Calculated properties

r2SCAN with HSE06 band edges run on alpha-PbO2-type tin dioxide in Pbcn, Sn-site Ga (remark: further charges may be stable) finished: charge-state transition level (0/−) referenced to the VBM = 1.36 eV, charge-state transition level (0/−) under the CBM = 1.77 eV
r2SCAN+rVV10 run on K3Al2As3 in P21/m finished: effective electron mass in the b direction = 0.27 m_0, out-of-plane (⊥ ab) electron effective mass m* = 0.34 m_0, effective electron mass in the a direction = 0.76 m_0
r2SCAN with HSE06 band edges run on AgCuS (silver copper sulfide) in Pnma, interstitial H atom, in the growth regime where the defect forms most readily finished: formation energy in the +1 charge state with the Fermi level at the valence band maximum = 1.03 eV, formation energy in the -1 charge state with the Fermi level at the valence band maximum = 2.25 eV
r2SCAN+SOC run on Ta3S2 in Aem2 (remark: The undoped crystal's own electrons and holes change the coefficient by 10 μV/K or more up to 10²⁰ per cm³ at 300 K, up to 10²⁰ at 600 K and up to 10²¹ at 900 K, and the second set's often at heavier doping and lower temperature too. Those values hang on the overlap, and on giving electrons and holes the same relaxation time. r2SCAN can close a real gap. HSE06 gives these bands no gap) finished: undoped electrical conductivity over relaxation time along the c axis at 300 K = 6.8 ×10¹⁸ per Ω m s, undoped electrical conductivity over relaxation time along the c axis at 600 K = 13 ×10¹⁸ per Ω m s, undoped electrical conductivity over relaxation time along the c axis at 900 K = 19 ×10¹⁸ per Ω m s
r2SCAN run on Ag2Mo3Te3O16 in C2 finished: energy above the hull (EAH) = 8 meV/atom, cohesive energy of the solid = 4.59 eV per atom, density = 5.54 g/cm3, formation energy with SOC = -1.462 eV per atom
r2SCAN run on K3NaCr2O8 in C2/c finished: max. phonon frequency = 1020 cm⁻¹, DOS-weighted average phonon frequency ωav = 341 cm⁻¹, Debye temperature from the mean phonon frequency = 654 K, largest phonon band gap = 474 cm⁻¹, phonon zero-point energy EZP = 63.4 meV/atom, constant-volume specific heat capacity at 298 K = 0.728 J g⁻¹ K⁻¹
r2SCAN run on KCd2Zn2P3 in R-3m finished: main component Vzz of the EFG tensor at Zn = -5.37 ×10²¹ V/m², asymmetry parameter of the electric field gradient at Zn = 0.00, modulus of the zinc nuclear quadrupole coupling e²Qq/h = 15.8 MHz, frequency of the uppermost Zn NQR line = 4.75 MHz
r2SCAN run on FeRuPtAl in F-43m finished: mean net atomic charge of Fe from Bader analysis = 0.76 e, mean net atomic charge of Ru from Bader analysis = -1.01 e, mean net atomic charge of Pt from Bader analysis = -1.85 e, mean net atomic charge of Al from Bader analysis = 2.09 e
r2SCAN run on Mn5CuGe2 in Amm2 finished: maximum distance from Ge to its first-shell neighbors = 2.764 angstrom
r2SCAN shifted to the HSE06 gap run on LuAgOTe in P4/nmm finished: calculated absorption onset energy minus bandgap = 0.22 eV, direct absorption edge (α = 10 μm⁻¹) = 2.57 eV, direct optical absorption coefficient α at λ = 589 nm = 2.2 per μm, theoretical maximum power conversion efficiency of a 0.5 μm thick solar cell from direct absorption = 19.8 %
r2SCAN run on LaYMg2 in Fm-3m finished: interband ε2 at 0.5 eV = 54, interband ε2 at 0.75 eV = 26, interband ε2 at 1 eV = 23, interband ε2 at 1.25 eV = 23, interband ε2 at 1.5 eV = 24, interband ε2 at 2 eV = 17
r2SCAN+rVV10 with HSE06 band edges run on Zn3Mo2O9(101)/titanium dioxide (110) (P42/mnm) junction finished: Ev(Zn3Mo2O9) - Ev(TiO2) = 0.183 eV, Ec(Zn3Mo2O9) - Ec(TiO2) = 1.21 eV
r2SCAN run on Cs6Cu12ScTi2Mo2ReTe8Se12S4 in Pm, neutral Cu vacancy, copper chemical potential at its upper limit finished: formation energy E_f = 0.7 eV
r2SCAN run on Ti4NbIr3 in Pmmm finished: dNN(Ti–Ir) = 2.65 angstrom, dNN(Ti–Nb) = 2.70 angstrom
r2SCAN+rVV10 run on silver aluminate (10-10) with a diplatinum silicide (112) overlayer finished: minimum interfacial distance = 1.73 angstrom, interface dipole potential step ΔV = 0.35 eV
r2SCAN run on Sc2Co5AlB2 in P4/mbm finished: main component Vzz of the EFG tensor at Sc = 3.28 ×10²¹ V/m², asymmetry parameter of the electric field gradient at Sc = 0.74, modulus of the scandium nuclear quadrupole coupling e²Qq/h = 17.4 MHz, frequency of the uppermost Sc NQR line = 3.52 MHz, main component Vzz of the EFG tensor at Al = 1.10 ×10²¹ V/m², asymmetry parameter of the electric field gradient at Al = 0.03
r2SCAN+rVV10 with HSE06 band edges run on ZnInGeAs3 in Cm, In vacancy (remark: further charges may be stable) finished: charge-state transition level (+/−) referenced to the VBM = 0.12 eV, charge-state transition level (+/−) under the CBM = 0.18 eV
r2SCAN+rVV10 run on MgPSe3 in R-3, sheet, 1 layer finished: valence band maximum below the vacuum level = 6.2 eV
r2SCAN run on Ti2GeO6 in Pnnm finished: net magnetic moment μ = 0.0 Bohr magnetons per atom
r2SCAN run on TiV4W3 in P4/mmm finished: titanium site moment = 0.54 μ_B, vanadium site moment = 0.44 μ_B
PET-MAD-S 1.6 (machine-learned potential) run on (010) ordered Ga0.5Al0.5As0.25Sb0.75 surface in Cm, 10.7 Å thick film finished: surface formation energy = 0.6 J/m^2
HSEsol run on SnInBiTe4, two-dimensional (2D) nanosheet finished: calculated minimum direct band gap = 1.019 eV
HSE06 run on Fr4BeBi2 in R-3m finished: calculated min. direct gap = 1.01 eV, bandgap calculated with spin–orbit coupling (SOC) = 0.50 eV, calculated minimum vertical band gap in the presence of SOC = 0.50 eV
r2SCAN run on La2Sc4Si3O2 in I4/mmm finished: main component Vzz of the EFG tensor at La = 0.18 ×10²¹ V/m², asymmetry parameter of the electric field gradient at La = 0.00, modulus of the lanthanum nuclear quadrupole coupling e²Qq/h = 0.918 MHz, frequency of the uppermost La NQR line = 0.197 MHz, main component Vzz of the EFG tensor at Sc = -2.72 ×10²¹ V/m², asymmetry parameter of the electric field gradient at Sc = 0.21